Computed values

With PBEsol, we obtain for ordered Li$_2$Se$_{0.75}$S$_{0.25}$ (space group No. 221) an orientationally averaged effective hole mass (harmonic average) of 0.587 m_e, a G$_{VRH}$ of 28.46 GPa, a polycrystalline Young's modulus (Hill) of 67.93 GPa, a highest Γ-point phonon frequency of the simulation cell of 480.1 1/cm, a ΔE$_{mix}$ vs. Fm$\bar{3}$m Li$_2$S and Fm$\bar{3}$m Li$_2$Se of 4.532 meV atom⁻¹ and a ν$_H$ of 0.194.